DFT results

Task: estimate the r2SCAN result for ScTiB3 [Cmcm, No. 63].
Answer: ε′(633 nm) 7.1 and imaginary permittivity ε″ at 633 nm 15

Q: What does r2SCAN give for Ba2Mg6Al [C2/m, No. 12]?
A: The ε′(633 nm) is -10 and the imaginary permittivity ε″ at 633 nm is 17.

Q: What does r2SCAN give for CaScAgIn [F-43m, No. 216]?
A: The ε′(633 nm) is -0.90 and the imaginary permittivity ε″ at 633 nm is 12.

Q: What does r2SCAN+rVV10 give for Hf2Zr3P2Te4 [R-3m, No. 166]?
A: The ε′(633 nm) is 3.7 and the imaginary permittivity ε″ at 633 nm is 14.